Simulation summary

crystal  space group  functional  result
intermetallic Sc3TiGa2Co6  Immm, no. 71  PET-OMat-S (machine-learned potential)  volume of the conventional unit cell (Z = 2) 326.1 Å³; volume per atom 13.59 Å³
AlSiO3  P-31m, no. 162  r2SCAN+D4  volume of the conventional unit cell (Z = 2) 106.6 Å³
zinc indium selenide  Fd-3m, no. 227  SevenNet-l3i5 (machine-learned potential)  volume of the conventional unit cell (Z = 8) 1447 Å³
Sc2Ru3Cu3C2  P4mm  PET-MAD-S 1.6 (machine-learned potential)  volume of the conventional unit cell (Z = 1) 130.8 Å³
Pt4Zn2Si (platinum zinc silicide)  P4/mmm, no. 123  r2SCAN  volume of the conventional unit cell 103.5 Å³; number of atoms in the cell 7
RbCuWO4 (rubidium copper tungsten oxide)  I-4, no. 82  CHGNet 0.3.0 (machine-learned potential)  volume of the conventional unit cell 287.9 Å³; number of formula units Z 2; volume per atom 20.56 Å³
Sc2NbB6 (scandium niobium boride)  P6/mmm, no. 191  PET-OMAD-S (machine-learned potential)  volume of the conventional unit cell 84.85 Å³; number of atoms in the cell 9
InGaAlP3 (indium gallium aluminum phosphide)  P3m1, no. 156  GFN1-xTB (tight binding)  volume of the conventional unit cell (Z = 1) 139.3 Å³
antifluorite potassium selenide  -  PBEsol  volume of the conventional unit cell 442.3 Å³; number of atoms in the cell 12; volume per atom 36.86 Å³
NaAu3TiTe4 (sodium gold titanium telluride)  P-43m, no. 215  rMS-RPBEl  volume of the conventional unit cell (9 atoms) 272.9 Å³
Zr5C2N3  R-3m, no. 166  SCAN  volume of the conventional unit cell (hexagonal axes) 373.4 Å³; number of atoms in the cell 30
intermetallic Sr2NiSn3  Fmmm, no. 69  r2SCAN  volume of the conventional unit cell 1405 Å³; number of atoms in the cell 48; volume per atom 29.27 Å³